## La2Ir4CuGa3 (P-4m2), 193Ir Mössbauer spectrum
DFT (r2SCAN) results
⟨δ⟩ relative to Ir metal: 0.56 mm/s

## W2Fe3Ir4 (C2/m), 193Ir Mössbauer spectrum
DFT (r2SCAN) results
⟨δ⟩ relative to Ir metal: 0.85 mm/s

## SrIr2GaGe (P4/nmm), 193Ir Mössbauer spectrum
DFT (r2SCAN) results
⟨δ⟩ relative to Ir metal: 0.26 mm/s